Calculated properties

Rb2Y3BO4N2 in R-3m by DFT (r2SCAN) -> cell volume V (hexagonal axes) 578.9 Å³, number of formula units Z 3
Hf3TiNi4Ga2Bi2 in C2 by SevenNet-l3i5 (machine-learned potential) -> cell volume V 446.6 Å³, number of atoms in the cell 24, volume per atom 18.61 Å³
WFe22B6 in F-43m by DFT (r2SCAN) -> cell volume V (Z = 4) 1212 Å³
ZnGaAl in F-43m by hybrid DFT (HSE06) -> cell volume V (Z = 4) 217.5 Å³
PdCl2 in Immm by r²SCAN+rVV10 -> cell volume V 137.7 Å³, number of formula units Z 2
CuNi6O12 in P-1 by DFT (r2SCAN) -> cell volume V 192.5 Å³, number of formula units Z 1
Co4Fe4Pd3PtNi4 in C2/m by DFT (r2SCAN) -> cell volume V 394.0 Å³, number of formula units Z 2
KHf10Ta20Te10 in I4/m by DFT (r2SCAN) -> cell volume V 2007 Å³, number of formula units Z 2
ZnSnO3 in R32 by DFT (PBEsol) -> cell volume V (hexagonal axes) 343.1 Å³, number of formula units Z 6
CuFe(CO3)2 in R-3 by DFT (r2SCAN) -> cell volume V (hexagonal axes, 30 atoms) 282.6 Å³
Ca3As4 in Pbam by DFT (r2SCAN) -> cell volume V (Z = 2) 343.0 Å³
PtNi3Cu2Al4 in P3m1 by DFT (PBEsol) -> cell volume V (10 atoms) 136.1 Å³